Simulation summary

Task: estimate the r2SCAN+rVV10 shifted to the HSE06 gap result for C4H9ClN2 (space group C2/c).
Answer: energy at which direct absorption first reaches 1 per micrometre 5.79 eV, calculated absorption onset energy minus bandgap 0.10 eV, energy at which direct absorption first reaches 10 per micrometre 6.35 eV, α at 589 nm (direct transitions only) 0.00 per μm and η_max of an ideal 0.5 μm thick solar cell (direct transitions only) 0.0 %